According to DFT (r2SCAN), intermetallic TaMo5Rh2 (space group #115) has a V/N of 15.5 Å3/atom.
According to r2SCAN+rVV10, Zr3AsTe3 (space group P21/m) has a density of states at the Fermi level of 0.46 per eV per atom.